Computed values

With r²SCAN with spin–orbit coupling, we obtain for electrons in TlBS3 (P21/c) a Seebeck coefficient S at T = 900 K and doping concentration 1e+18 cm⁻³ of -692 μV K⁻¹, a Seebeck coefficient S at T = 900 K and doping concentration 1e+19 cm⁻³ of -494 μV K⁻¹, a Seebeck coefficient S at T = 900 K and doping concentration 1e+20 cm⁻³ of -299 μV K⁻¹ and a Seebeck coefficient S at T = 900 K and doping concentration 1e+21 cm⁻³ of -124 μV K⁻¹. With DFT-r2SCAN, we obtain for Ca₂Au₃Ga (Fmmm, No. 69) an optical absorption per unit volume of a small spherical particle in water between 400 and 700 nm of 26 μm²/μm³ and an optical absorption per unit volume of a small spherical particle in water between 700 and 1350 nm of 9.9 μm²/μm³.